We ran r2SCAN+rVV10 on Cmcm Y3Ge4(001) on P-4m2 InGaSb2(100) [zincblende (110)] and found that its shortest distance across the interface is 2.46 Å and its interfacial dipole is -0.514 eV. We ran r2SCAN meta-GGA on Hf2P4ScZr (space group P2/m, monoclinic) and found that its Zr NQCC (absolute value) is 3.86 MHz and its highest NQR transition frequency for Zr is 1.06 MHz.